## SrPt4ZnSb in R-3
r2SCAN results
main component Vzz of the EFG tensor at Zn: -8.38 ×10²¹ V/m²
asymmetry parameter η of the Zn EFG tensor: 0.00
Zn quadrupolar coupling magnitude: 24.7 MHz
frequency of the uppermost Zn NQR line: 7.42 MHz
main component Vzz of the EFG tensor at Sb: -32.7 ×10²¹ V/m²
asymmetry parameter η of the Sb EFG tensor: 0.00